Computed values

- NaFeMo2O8 (C2/c), at 300 K: r2SCAN+U isochoric heat capacity 2.12 MJ/(m³ K)